Q: What does r²SCAN+rVV10 give for AuCsPo [Pmma]?
A: The energy above hull is 0.0 meV/atom, the cohesive energy is 3.00 eV/atom, the density is 7.40 g/cm³ and the formation energy with spin-orbit coupling is -0.589 eV/atom.

Q: What does HSE give for C2H12O4S [P2_1/c]?
A: The calculated least direct gap is 6.45 eV and the calculated band gap with spin-orbit coupling is 6.38 eV.

Task: estimate the r²SCAN+rVV10 shifted to the HSE06 gap result for beta-PtI2 [P21/c].
Answer: refractive index at long wavelengths 2.97, electronic permittivity 8.82, refractive index at 589 nm 3.98, birefringence at long wavelengths 0.232, birefringence at 589 nm 1.080 and onset of direct absorption at 1 per μm 2.06 eV

Task: estimate the HSE06+BSE result for K2HSCl [P21/m] (on the lattice of K2HSBr).
Answer: binding energy of the lowest direct exciton 1.183 eV, energy of the lowest bright exciton 3.303 eV and refractive index at 589 nm with excitons 1.801

Q: What does r²SCAN + SOC give for Ta2AcCs3O8 [P-3m1]?
A: The valence spin splitting is 0.00 meV, the valence spin splitting coefficient α is 0.00 eV Å, the conduction spin splitting is 0.00 meV and the conduction spin splitting coefficient α is 0.00 eV Å.

Task: estimate the r²SCAN+rVV10 result for arsenic monoselenide [P-3m1].
Answer: states at the Fermi level per eV per atom of its element (As 4s) 0.001, states at the Fermi level per eV per atom of its element (As 4p) 0.013 and states at the Fermi level per eV per atom of its element (Se 4p) 0.004

Task: estimate the r²SCAN result for Sr3Ga2O5Cl2 [P212121].
Answer: electron density of states mass 0.40 m_e, effective density of conduction states at 300 K 6.3e+18 per cm³, distance to the next conduction band 1.44 eV, hole mass 14 m_e, hole density of states mass 10 m_e and effective density of valence states at 300 K 8.3e+20 per cm³

Q: What does r²SCAN+rVV10 give for C32H28N6NiO4 [P-1]?
A: The other spins edge below the valence band top is 0.52 eV and the other spins edge above the conduction band bottom is 0.10 eV.

Q: What does r²SCAN with HSE06's shift give for amorphous Si60Ca40 oxynitride with 19% N (remark: a learned potential made the glass)?
A: The calculated Tauc gap is 5.566 eV and the refractive index at 633 nm is 1.704.

Q: What does HSE give for Al on Te's site in AuAlTe2 [P42/m] (remark: further charges may be stable; From another starting structure this defect rearranged the whole cell, so a lower form exists, its energies are upper limits, and its levels may be wrong)?
A: The transition level above valence band (-2/-3) is 2.30 eV and the transition level below conduction band (-2/-3) is 0.12 eV.

Q: What does HSE give for Ba3Pb2Cl10 [R-3m]?
A: The calculated band gap is 4.95 eV.

Q: What does r²SCAN give for TaHfBiO6 [P-31c]?
A: The field gradient Vzz (O) is 3.45 ×10²¹ V/m², the field gradient's asymmetry (O) is 0.25, the quadrupole coupling size (O) is 2.13 MHz and the highest NQR line (O) is 0.632 MHz.

Task: estimate the r²SCAN+U result for VZnP2O7 [P-1].
Answer: gap slope with pressure -3.8 meV/GPa, calculated gap slope with log volume 0.48 eV, calculated least direct gap slope with log volume 0.73 eV, log moment slope with log volume 0.06 and hydrostatic bulk modulus 125 GPa

Q: What does r²SCAN+rVV10 give for zinc-blende aluminum antimonide (110) on top of spinel magnesium scandium sulfide (110)?
A: The work of separation is 0.800 J/m², the shortest distance across is 2.26 Å and the interface dipole is 0.918 eV.

Task: estimate the r²SCAN result for NASICON-type Ti2P3O12.
Answer: electrons per atom (filled shells, Ti 3d) 1.9, band centre from the Fermi level (filled shells, Ti 3d) -3.95 eV, electrons per atom (filled shells, P 3p) 1.0, band centre from the Fermi level (filled shells, P 3p) -5.11 eV, electrons per atom (filled shells, O 2p) 4.9 and band centre from the Fermi level (filled shells, O 2p) -2.88 eV

Q: What does r²SCAN give for CaBaB2O5 [P2_1/c]?
A: The strongest infrared line is 1091 cm-1, the strongest infrared line's intensity is 1618 km/mol, the total infrared intensity is 6531 km/mol and the highest polar longitudinal frequency is 1471 cm-1.

Q: What does r²SCAN+U give for lanthanum manganite [C2/c]?
A: The site moments (Mn) is 3.46 μB.
Experimentally, LaMnO3 (orthorhombic, Pnma) has an ordered moment of 3.87 μB (for Mn).

Q: What does r²SCAN+rVV10 shifted to the HSE06 gap give for ordered Tl2Ge0.5Si0.5S3 [P1]?
A: The refractive index at long wavelengths is 2.59, the electronic permittivity is 6.70, the refractive index at 589 nm is 2.82, the birefringence at long wavelengths is 0.178, the birefringence at 589 nm is 0.244 and the onset of direct absorption at 1 per μm is 2.71 eV.

Q: What does r²SCAN+U give for Mo2CaO4 [Fd-3m]?
A: The mean phonon frequency (Ca) is 234 cm-1, the mean phonon frequency (Mo) is 213 cm-1 and the mean phonon frequency (O) is 431 cm-1.

Task: estimate the r²SCAN+D3(BJ)-ATM result for Ga2Ge2O7 [P21/c] (remark: doubtful).
Answer: hole mass (harmonic mean over directions) 2.159 m_e

Task: estimate the r²SCAN result for Al8Au4CaSi [P4mm].
Answer: calculated band gap 0.00 eV

Task: estimate the r²SCAN+U result for VSrO3 [P-1].
Answer: distance to the next valence band of its spin 0.02 eV

Task: estimate the r²SCAN result for BaSn2Ge2 [I4/mmm].
Answer: formation energy -0.25 eV per atom

Task: estimate the r²SCAN+rVV10 result for MgMnGa4Se8 [C2].
Answer: distance to the next valence band of its spin 0.05 eV

Task: estimate the r²SCAN result for AlInY3 [Cmcm].
Answer: magnetisation 0.006 T and spin polarisation at Fermi level 4 %

Task: estimate the GGA-PBEsol result for AuCs2As [Cmcm] (-0.75% (001) biaxial strain) (remark: doubtful).
Answer: static dielectric constant 14.6

Task: estimate the EAM (force field) result for AlAgZr2 [P4/mmm].
Answer: lowest optical phonon at the zone centre (negative if imaginary) 80.40 cm⁻¹

Q: What does r²SCAN give for Rh4RuSc5 [P4/mmm]?
A: The field gradient Vzz (Ru) is 3.27 ×10²¹ V/m², the field gradient's asymmetry (Ru) is 0.00, the quadrupole coupling size (Ru) is 36.3 MHz and the highest NQR line (Ru) is 10.9 MHz.

Task: estimate the r²SCAN result for ZrHf2GeO8 [I-42m] (remark: signs depend on the cell's orientation).
Answer: ions' part of the Pockels coefficient (r41) -1.17 pm/V and ions' part of the Pockels coefficient (r63) -0.44 pm/V

Task: estimate the r²SCAN result for In7Cr9S24 [Cm].
Answer: bulk modulus 68 GPa

Task: estimate the r²SCAN result for SnZn3Ca4 [R-3m].
Answer: electrons per atom (filled shells, Zn 3d) 10, band centre from the Fermi level (filled shells, Zn 3d) -7.21 eV, electrons per atom (filled shells, Sn 5s) 1.7, band centre from the Fermi level (filled shells, Sn 5s) -7.18 eV, electrons per atom (filled shells, Sn 5p) 4.2 and band centre from the Fermi level (filled shells, Sn 5p) -1.72 eV

Q: What does r²SCAN+rVV10 give for MnTe3 [P2_1/c]?
A: The calculated band gap with spin-orbit coupling is 0.00 eV.